Calculated properties

* MgZn3O4 in P3m1: PBE volume of the unit cell (8 atoms) 98.62 Å³
* Re₅V₃ in P4/mmm, no. 123: BLYP unit cell volume 118.8 Å³, number of formula units Z 1, volume per atom 14.85 Å³